r2SCAN gives Mn2 Ni4 Pd1 Pt1 (space group Pmm2) a conventional cell volume (8 atoms) of 100.3 Å³.

r2SCAN predicts that FeSbSe (space group Pmn21) has a unit cell volume of 113.1 Å³ and a number of atoms in the cell of 6.

LDA gives N2 Nb1 Ta1 (space group Pmm2) a volume of the conventional unit cell of 41.86 Å³ and a number of atoms in the cell of 4.

r2SCAN gives In5 P2 Sb3 (space group I-4m2) a unit cell volume of 623.8 Å³ and a number of formula units Z of 2.

r2SCAN+rVV10 predicts that Br9 K2 Ta3 (space group C2/m) has a unit cell volume (Z = 4) of 1608 Å³ and a volume per atom of 28.72 Å³.

RPBE gives indium oxide (space group P-3m1) a volume of the unit cell (5 atoms) of 69.82 Å³ and a volume per atom of 13.96 Å³.

r2SCAN gives Ni1 Pd3 Sr5 Zn1 (space group Cmc2<sub>1</sub>) a volume of the conventional unit cell of 1111 Å³ and a number of atoms in the cell of 40.

EAM (force field) gives Ag5 Zr1 (space group C2/m) a volume of the conventional unit cell of 216.5 Å³, a number of formula units Z of 2 and a volume per atom of 18.04 Å³.

r2SCAN gives As3 Sr2 Zn2 (space group C2/m) a unit cell volume of 672.0 Å³ and a number of atoms in the cell of 28.

r2SCAN+rVV10 predicts that Al3 Se4 (space group R-3m) has a unit-cell volume (hexagonal axes, 21 atoms) of 443.3 Å³ and a volume per atom of 21.11 Å³.

vdW-DF-cx gives niobium (space group Fm-3m) a cell volume (4 atoms) of 73.04 Å³.

MACE-MPA-0 (machine-learned potential) gives Hf2 O8 Si1 Zr1 (space group Pmm2) a cell volume of 131.9 Å³, a number of formula units Z of 1 and a volume per atom of 10.99 Å³.